First-principles data

orthorhombic MnCoSi (Pnma) by CHGNet 0.3.0 (machine-learned potential) → unit-cell volume (Z = 4) 142.7 Å³
WMoP2Br2 (#187) by rev-vdW-DF2 → unit-cell volume 114.5 Å³, number of formula units Z 1, volume per atom 19.09 Å³
ScBeSiH (#156) by r2SCAN+rVV10 → unit-cell volume (Z = 1) 45.76 Å³
Mg3RhO6 (#148) by PBEsol → unit-cell volume (hexagonal axes) 636.8 Å³, number of atoms in the cell 60, volume per atom 10.61 Å³
In2Al3AsBi4 (R3m) by HSE12s → unit-cell volume (hexagonal axes) 971.6 Å³, number of formula units Z 3
Na3PuO4(OH)2 (#43) by r2SCAN → unit-cell volume (96 atoms) 1203 Å³
Sr2Ca2SiGe (#74) by r2SCAN → unit-cell volume 756.6 Å³, number of atoms in the cell 24
MgNiFe4O8 (R3m) by r2SCAN+U → unit-cell volume (hexagonal axes) 446.5 Å³, number of atoms in the cell 42, volume per atom 10.63 Å³